Computed values

BeZn2CdTe4 (P-42m) | PBEsol | lowest optical phonon at the zone centre (negative if imaginary): 45.27 cm⁻¹ | mean electronic relative permittivity: 8.619 | long-wavelength refractive index (mean over directions): 2.936
MgAgCl3 (P-31m) | PBEsol | lowest optical phonon at the zone centre (negative if imaginary): 33.92 cm⁻¹
ordered Cd0.6Zn0.4Se0.4Te0.6 (R3m), (0001)-plane biaxial strain: +0.75% | HSE06 | lowest optical phonon at the zone centre (negative if imaginary): 25.24 cm⁻¹
MgAgCu2 (I-4m2) | EAM (force field) | lowest optical phonon at the zone centre (negative if imaginary): 103.9 cm⁻¹
Ba2LaRuO6 (R-3) | HISS (remark: not the ground state) | lowest optical phonon at the zone centre (negative if imaginary): 34.62 cm⁻¹
W5Ag (Cmmm), (001)-plane biaxial strain: +1% | PBEsol | lowest optical phonon at the zone centre (negative if imaginary): -36.88 cm⁻¹
ordered CsLiSe0.5Te0.5 (P4mm) | r2SCAN | lowest optical phonon at the zone centre (negative if imaginary): 49.51 cm⁻¹ | mean electronic relative permittivity: 4.178 | long-wavelength refractive index (mean over directions): 2.044 | birefringence (extraordinary less ordinary index): -0.073
SrHfF6 (Fm-3m), relaxed from R-3 | r2SCAN | lowest optical phonon at the zone centre (negative if imaginary): 20.79 cm⁻¹ | mean electronic relative permittivity: 1.819 | long-wavelength refractive index (mean over directions): 1.349 | birefringence (extraordinary less ordinary index): 0.000
HfTi2GeC4 (P3m1) | BEEF-vdW | lowest optical phonon at the zone centre (negative if imaginary): 73.56 cm⁻¹
K2ScSbTe3S (Pm), +2.4% axial strain along [001] at fixed cross-section | r2SCAN | lowest optical phonon at the zone centre (negative if imaginary): 49.47 cm⁻¹ | mean electronic relative permittivity: 8.177 | long-wavelength refractive index (mean over directions): 2.860
YHfGa6 (P4/mmm) | PBEsol | lowest optical phonon at the zone centre (negative if imaginary): 86.44 cm⁻¹ | resistivity from phonons at 300 K (in the basal plane): 14.43 μΩ cm | resistivity from phonons at 300 K (along c): 13.64 μΩ cm | electron-phonon coupling constant λ: 0.396 | electrons' mean free path at 300 K: 10.57 nm
K5HBr4 (R-3m) | PBEsol | lowest optical phonon at the zone centre (negative if imaginary): 34.63 cm⁻¹
HgCdZn2Se4 (Pmm2) | PBEsol | lowest optical phonon at the zone centre (negative if imaginary): 22.94 cm⁻¹ | mean lattice thermal conductivity at 300 K: 1.786 W/(m K) | mean lattice thermal conductivity at 300 K with a single isotope of each element: 1.812 W/(m K)
ZnCdSe2 (Pmc21) | r2SCAN | lowest optical phonon at the zone centre (negative if imaginary): 37.23 cm⁻¹
ordered Cs0.4Li0.6At (C2/m), (100)-plane biaxial strain: +3.6% | r2SCAN | lowest optical phonon at the zone centre (negative if imaginary): -46.85 cm⁻¹
full-Heusler MnCo2Al | HISS (remark: doubtful) | lowest optical phonon at the zone centre (negative if imaginary): 185.9 cm⁻¹
K2CuIrH6 (P-3m1) | MACE-MPA-0+D3(BJ) (machine-learned potential) | lowest optical phonon at the zone centre (negative if imaginary): -61.93 cm⁻¹
Li5YO4 (C2/m) | PBEsol | lowest optical phonon at the zone centre (negative if imaginary): -100.6 cm⁻¹ | mean electronic relative permittivity: 3.549 | long-wavelength refractive index (mean over directions): 1.884
Y2ZnIn (P4/mmm) | r2SCAN | lowest optical phonon at the zone centre (negative if imaginary): 102.7 cm⁻¹
rock-salt HfC, (111)-plane biaxial strain: +3% | PET-OMAD-S (machine-learned potential) | lowest optical phonon at the zone centre (negative if imaginary): 360.2 cm⁻¹
MgAgAl4 (C2/m), +2.4% (001) biaxial strain, out-of-plane dimension fixed | EAM (force field) | lowest optical phonon at the zone centre (negative if imaginary): 44.52 cm⁻¹
litharge (PbO), uniaxial strain ∥ [100]: +0.8% | LDA | lowest optical phonon at the zone centre (negative if imaginary): 90.76 cm⁻¹
Y6C3Se2S (C2/m) | HSE06 | lowest optical phonon at the zone centre (negative if imaginary): 122.5 cm⁻¹
TaGaP (P4/nmm) | HSE06 | lowest optical phonon at the zone centre (negative if imaginary): 96.64 cm⁻¹